Computed values

dolomite-type MgSn(BO3)2, boron vacancy defect / hybrid DFT (HSE06) / charge-state transition level (−/2−) referenced to the VBM 3.66 eV / charge-state transition level (−/2−) under the CBM 2.19 eV / charge-state transition level (2−/3−) referenced to the VBM 4.21 eV / charge-state transition level (2−/3−) under the CBM 1.63 eV
sulvanite-type Cu3TaS4, tantalum-on-copper antisite defect / hybrid DFT (HSE06) / charge-state transition level (2+/+) referenced to the VBM 0.08 eV / charge-state transition level (2+/+) under the CBM 2.84 eV / charge-state transition level (+/0) referenced to the VBM 1.21 eV / charge-state transition level (+/0) under the CBM 1.71 eV / charge-state transition level (0/−) referenced to the VBM 2.55 eV / charge-state transition level (0/−) under the CBM 0.37 eV
scheelite-type BaMoO4, substitutional fluorine on the oxygen site / hybrid DFT (HSE06) / charge-state transition level (+/0) referenced to the VBM 3.90 eV / charge-state transition level (+/0) under the CBM 1.68 eV / charge-state transition level (0/−) referenced to the VBM 5.26 eV
Bi6GeTe10 [R-3m], tellurium vacancy defect, Wyckoff site 6c, atomic coordinates 0, 0, 0.18 / hybrid DFT (HSE06) (remark: further charges may be stable) / charge-state transition level (2+/0) referenced to the VBM 0.31 eV / charge-state transition level (2+/0) under the CBM 0.61 eV / charge-state transition level (0/2−) referenced to the VBM 0.86 eV / charge-state transition level (0/2−) under the CBM 0.06 eV